## RbLu5Te8 (space group C2/m, no. 12)
r²SCAN+rVV10 results
field gradient Vzz (Rb): 2.53 ×10²¹ V/m²
field gradient's asymmetry (Rb): 0.88
quadrupole coupling size (Rb): 8.15 MHz
highest NQR line (Rb): 4.57 MHz

## La2HfRuO6 (space group P2_1/c, no. 14)
r²SCAN results
calculated band gap: 1.78 eV